Calculated properties

r2SCAN+U predicts that NiV2Te2O10 (space group P-1) has a per-axis rms displacement of Ni atoms from equilibrium at 0 K of 0.041 angstrom, a per-axis rms displacement of V atoms from equilibrium at 0 K of 0.038 angstrom, a per-axis rms displacement of Te atoms from equilibrium at 0 K of 0.033 angstrom and a per-axis rms displacement of O atoms from equilibrium at 0 K of 0.057 angstrom.
r2SCAN+rVV10 gives YAuSb (yttrium gold antimonide) (space group No. 156) a ΔE_f of -0.90 eV/atom.
r2SCAN gives chalcopyrite MgSiP₂ (space group No. 122) a ΔE_f of -0.53 eV/atom.
AMSET (r2SCAN's bands fitted to HSE06's, without spin-orbit coupling) predicts that NaSiB₃ (space group No. 62) (temperature: 300, bands: hse06, carriers: electrons, doping: 19) has a Seebeck coefficient calculated with AMSET at 300 K and an electron concentration of 10¹⁹ cm⁻³ of -357 μV/K, an AMSET power factor at 300 K and optimal electron doping of 45.3 μW/(cm K²), an AMSET-calculated best-axis power factor (PF) at 300 K, maximized over electron concentration of 68.5 μW/(cm K²), a thermoelectric power factor (PF) anisotropy ratio, best/worst axis, with electron doping optimised for the best axis (AMSET, T = 300 K) of 3.5 and a peak dimensionless figure of merit for electron carriers at 300 K with an assumed phonon thermal conductivity κ_ph of 0.86.